Calculated properties

| compound | symmetry | system | theory | surface energy σ [J/m²] |
|---|---|---|---|---|
| monoclinic AuSn(001) slab | P21/m | Au termination above Sn | DFT-r2SCAN | 0.50 |